crystal & space group & functional & remark & result \\
\hline
Ti3CN & Imm2 & r2SCAN & - & cell volume 117.6 Å³; number of atoms in the cell 10 \\
Pt₂B & P4/mmm & LDA & - & unit cell volume 37.92 Å³; number of atoms in the cell 3 \\
GeSiO₄ & P6₃ & rigid-ion Morse (force field) & doubtful & unit cell volume 226.3 Å³; number of formula units Z 2 \\
arsenic(V) chloride & Pmmn & r2SCAN+rVV10 & - & unit cell volume 328.4 Å³; number of formula units Z 2 \\
NaCl-type sodium bromide & - & CHGNet 0.3.0 (machine-learned potential) & - & unit-cell volume 222.0 Å³; number of formula units Z 4 \\
Sr3Ga3Si2SbO14 & P321 & r2SCAN & - & unit cell volume 304.0 Å³; number of formula units Z 1 \\
dizinc titanate & P4₁22 & rigid-ion Morse (force field) & - & cell volume V 299.2 Å³; number of formula units Z 4 \\
GeSi2O6 & C222 & r2SCAN+rVV10 & - & conventional cell volume 259.2 Å³; number of formula units Z 2; volume per atom 14.40 Å³ \\
Zr₂SnS₅Se & P3m1 & PET-OMAD-S+D3(BJ) (machine-learned potential) & - & cell volume V (9 atoms) 189.1 Å³ \\
La₂Ga₂TeSe₃ & Pm & HSE06 & - & volume of the conventional unit cell 206.3 Å³; number of atoms in the cell 8 \\
Ta₂Zn₂C & R3̄m & r2SCAN & - & unit cell volume (hexagonal axes) 218.1 Å³; number of atoms in the cell 15 \\
TiIn & Pmma & r2SCAN & - & cell volume V (Z = 2) 76.50 Å³; volume per atom 19.13 Å³ \\
La₂RuCuSb₄ & P4̄m2 & PET-OMat-S (machine-learned potential) & - & unit cell volume 203.2 Å³; number of atoms in the cell 8 \\
Ni₂SnS₄ & Fd3̄m & HSE06 & - & conventional cell volume (56 atoms) 1007 Å³ \\
SnGeTe₂ & Pm & r2SCAN+rVV10 & - & volume of the unit cell 120.5 Å³; number of formula units Z 1; volume per atom 30.12 Å³ \\
B2 AlPt & Pm3̄m & PBE & - & conventional cell volume (2 atoms) 29.45 Å³ \\
AcP & Fm-3m & r2SCAN+rVV10 & - & unit cell volume (Z = 4) 249.0 Å³ \\
Zr₂NbN₃ & Immm & SOGGA & - & conventional cell volume (12 atoms) 135.2 Å³; volume per atom 11.26 Å³ \\
LiCu₃ & Pm3̄m & PBEsol & - & unit cell volume (4 atoms) 45.51 Å³ \\
ZrGe₂SiO₈ & Cmmm & MACE-MPA-0 (machine-learned potential) & - & unit cell volume (Z = 2) 242.2 Å³ \\
TaIr₁₂In₃B₂ & R3m & r2SCAN & - & unit-cell volume (hexagonal axes, 54 atoms) 780.8 Å³ \\
In₃AlAs₄ & I4̄2m & PET-OMat-S (machine-learned potential) & - & unit cell volume 447.0 Å³; number of atoms in the cell 16 \\
Y₄P₂Se₃ & P6̄m2 & PET-MAD-S 1.6 (machine-learned potential) & - & unit cell volume 245.3 Å³; number of atoms in the cell 9; volume per atom 27.26 Å³ \\
defect chalcopyrite HgIn2Te4 & I-4 & HSEsol & - & unit-cell volume 482.0 Å³; number of formula units Z 2 \\
Ge6SSe2Te3 & C2/m & PET-OMat-S (machine-learned potential) & - & unit cell volume 587.1 Å³; number of atoms in the cell 24 \\
Sc₅Co₄Cu & P4/mmm & r2SCAN & doubtful: the cells may be in different spin or electronic states, so their differences needn't come from the stated change & unit cell volume (10 atoms) 153.1 Å³; volume per atom 15.31 Å³ \\
LaFBrI & R3m & LDA & - & unit cell volume (hexagonal axes, 12 atoms) 325.6 Å³; volume per atom 27.13 Å³ \\
B₂AsP & Pmc2₁ & r2SCAN & - & conventional cell volume 101.0 Å³; number of formula units Z 2 \\
Cu₃Mn & Pmmm & MACE-MPA-0 (machine-learned potential) & not the ground state & volume of the conventional unit cell (Z = 1) 50.44 Å³ \\
CaLa2Ag6 & P6/mmm & r2SCAN & - & cell volume 220.2 Å³; number of formula units Z 1 \\
magnesium aluminium hydride & Cmmm & r2SCAN & - & volume of the conventional unit cell 207.9 Å³; number of formula units Z 2 \\
NbW2Mo2 & Fmmm & PET-MAD-S 1.6 (machine-learned potential) & - & volume of the unit cell 326.0 Å³; number of atoms in the cell 20 \\